Simulation summary

HfTa2 in P63/mmc; PBEsol + spin-orbit coupling; temperature coefficient of resistivity at room temperature: 0.35 % per K; specific electrical resistance at 77 K: 20 μΩ cm; 8 nm wire resistivity at room temperature along the best of three axes: 99 μΩ cm; electronic mean free path λ at room temperature weighted by contribution to the current: 1.5 nm; Drude lifetime τD at room temperature: 5.6 fs; κe (Wiedemann–Franz, 300 K): 7.2 W/m-K
Nb₇As₄ in C2/m; DFT (PBEsol); ħω_p: 2.5 eV; vF,rms: 0.26 ×10⁶ m/s; ħω_ln: 17 meV; λ-weighted rms phonon frequency √⟨ω²⟩: 20 meV; λ⟨ω²⟩: 230 meV²; phonon energy at which the cumulative electron-phonon coupling λ(ω) reaches half its total: 16 meV